{"formula": "orthorhombic Sc4BiAs2Te", "sg": "Cmmm, #65", "xc": "PET-MAD-S 1.6 (machine-learned potential)", "Voigt–Reuss–Hill shear modulus [GPa]": 45.73, "VRH Young's modulus [GPa]": 113.0, "ω_max(Γ) of the simulation cell [cm⁻¹]": 259.2, "mixing energy relative to Sc4Bi3Te and Sc4As3Te in the Cmmm structure [meV/atom]": 85.82, "ν (Hill average)": 0.236, "longitudinal wave velocity of the polycrystalline aggregate [km/s]": 4.730}